Y3BiTa2O12 in P2/c (partner: Ag(111)) was studied in r²SCAN, where its work of adhesion Wad on Ag(111) (r2SCAN) equals 0.64 J/m2 and its wetting ratio Wad/2γ with Ag(111) (r²SCAN) equals 0.35.